First-principles data

BeGeN2 in I-42d
functional: r2SCAN meta-GGA
mean phonon frequency (Be): 617 cm-1
mean phonon frequency (Ge): 293 cm-1
mean phonon frequency (N): 636 cm-1

Ba2BrI3 in C2/m
functional: r2SCAN+rVV10
mean phonon frequency (Ba): 79 cm-1
mean phonon frequency (I): 65 cm-1
mean phonon frequency (Br): 92 cm-1

AsCuIn2S2 in I-4m2
functional: r2SCAN meta-GGA
mean phonon frequency: 168 cm-1
Debye temperature of the mean phonon frequency: 323 K
widest phonon gap: 42 cm-1
zero point energy: 31.3 meV/atom
isochoric specific heat at 298 K: 0.323 J/(g K)

MnO6PtSb in C2/c
functional: r2SCAN+U
mean phonon frequency (Mn): 237 cm-1
mean phonon frequency (Pt): 203 cm-1
mean phonon frequency (Sb): 230 cm-1
mean phonon frequency (O): 478 cm-1

Fe2GeHf in Fm-3m
functional: r2SCAN meta-GGA
mean phonon frequency: 208 cm-1
Debye temperature of the mean phonon frequency: 398 K
widest phonon gap: 0 cm-1
zero point energy: 38.6 meV/atom
isochoric specific heat at 298 K: 0.252 J/(g K)

DyPbPd in P-62m
functional: r2SCAN meta-GGA
mean phonon frequency (Dy): 90 cm-1
mean phonon frequency (Pd): 103 cm-1
mean phonon frequency (Pb): 90 cm-1

Fe2Ge3Mn3 in P63/mcm
functional: r2SCAN meta-GGA
mean phonon frequency (Mn): 170 cm-1
mean phonon frequency (Fe): 203 cm-1
mean phonon frequency (Ge): 185 cm-1

KLiSe3Ti in C2/c
functional: r2SCAN+rVV10
mean phonon frequency (K): 99 cm-1
mean phonon frequency (Li): 257 cm-1
mean phonon frequency (Ti): 237 cm-1
mean phonon frequency (Se): 126 cm-1

BiCaLi in Pnma
functional: r2SCAN+rVV10
mean phonon frequency (Li): 304 cm-1
mean phonon frequency (Ca): 148 cm-1
mean phonon frequency (Bi): 72 cm-1

full-Heusler Co2MnSn
functional: r2SCAN meta-GGA
mean phonon frequency (Co): 207 cm-1
mean phonon frequency (Mn): 207 cm-1
mean phonon frequency (Sn): 165 cm-1

KP2S7V in C2
functional: r2SCAN meta-GGA
mean phonon frequency (K): 62 cm-1
mean phonon frequency (V): 204 cm-1
mean phonon frequency (P): 399 cm-1
mean phonon frequency (S): 242 cm-1

ruthenium(III) bromide in P63/mcm
functional: r2SCAN+rVV10
mean phonon frequency (Ru): 179 cm-1
mean phonon frequency (Br): 133 cm-1

tetradymite-type Sb2SeTe2
functional: r2SCAN+rVV10
mean phonon frequency (Sb): 92 cm-1
mean phonon frequency (Te): 93 cm-1
mean phonon frequency (Se): 108 cm-1

GaP3Sr3 in Cmce
functional: r2SCAN+rVV10
mean phonon frequency (Sr): 111 cm-1
mean phonon frequency (Ga): 176 cm-1
mean phonon frequency (P): 224 cm-1

germanium monosulfide in P3m1
functional: r2SCAN+rVV10
mean phonon frequency (Ge): 138 cm-1
mean phonon frequency (S): 239 cm-1

Hf2N2Se in P63/mmc
functional: r2SCAN meta-GGA
mean phonon frequency (Hf): 151 cm-1
mean phonon frequency (N): 547 cm-1
mean phonon frequency (Se): 164 cm-1

KNdTe2 in R-3m
functional: r2SCAN+rVV10
mean phonon frequency (K): 113 cm-1
mean phonon frequency (Nd): 97 cm-1
mean phonon frequency (Te): 93 cm-1

orthorhombic SRO
functional: r2SCAN meta-GGA
mean phonon frequency (Sr): 134 cm-1
mean phonon frequency (Ru): 241 cm-1
mean phonon frequency (O): 383 cm-1

CdS2O3·2H2O in P21/c
functional: r2SCAN+rVV10
mean phonon frequency (Cd): 104 cm-1
mean phonon frequency (H): 1676 cm-1
mean phonon frequency (S): 439 cm-1
mean phonon frequency (O): 453 cm-1

BaCa(CO3)2 in P321
functional: r2SCAN meta-GGA
mean phonon frequency (Ba): 105 cm-1
mean phonon frequency (Ca): 200 cm-1
mean phonon frequency (C): 1007 cm-1
mean phonon frequency (O): 487 cm-1

Al9Co2 in P21/c
functional: r2SCAN meta-GGA
mean phonon frequency (Co): 233 cm-1
mean phonon frequency (Al): 259 cm-1

KNiPS4 in P42/mnm
functional: r2SCAN+rVV10
mean phonon frequency (K): 103 cm-1
mean phonon frequency (Ni): 211 cm-1
mean phonon frequency (P): 414 cm-1
mean phonon frequency (S): 252 cm-1

As2Hg2KRb in P-3m1
functional: r2SCAN+rVV10
mean phonon frequency (Rb): 73 cm-1
mean phonon frequency (K): 109 cm-1
mean phonon frequency (Hg): 68 cm-1
mean phonon frequency (As): 129 cm-1

Rb2O2 in Immm
functional: r2SCAN meta-GGA
mean phonon frequency (Rb): 93 cm-1
mean phonon frequency (O): 313 cm-1